Calculated properties

Q: What does r²SCAN give for PtCuAl (space group Fdd2)?
A: The plasma frequency ωp is 4.78 eV, the root-mean-square Fermi velocity is 7.74 ×10⁵ m/s, the figure of merit ρ0λ is 17.3 ×10⁻¹⁶ Ω m², the smallest intraband plasma frequency is 3.17 eV, the maximum plasma frequency is 5.56 eV and the best-axis ρλ is 13.0 ×10⁻¹⁶ Ω m².

Task: estimate the r²SCAN result for CaAg8 (space group I4/mmm).
Answer: plasma frequency ωp 6.48 eV, root-mean-square Fermi velocity 9.56 ×10⁵ m/s, figure of merit ρ0λ 11.8 ×10⁻¹⁶ Ω m², smallest intraband plasma frequency 6.32 eV, maximum plasma frequency 6.78 eV and best-axis ρλ 11.0 ×10⁻¹⁶ Ω m²